Calculated properties

With r2SCAN+rVV10 with HSE06 band edges, we obtain for TmTl (110) on a ThNiSn (110) substrate (remark: this method failed a lab check: a barrier's change between two metals on one substrate; 4f levels left out) an electron Schottky barrier of -0.0755 eV and a hole Schottky barrier of 0.308 eV.
Calculations on BAs (001) covered by Yb with r2SCAN with HSE06 band edges (remark: this method failed a lab check: a barrier's change between two contacts on one III–V crystal; this method failed a lab check: a barrier's change between two nitrides or other such compounds on Si or Ge) yield an electron Schottky barrier of 1.25 eV and a hole Schottky barrier of 0.51 eV.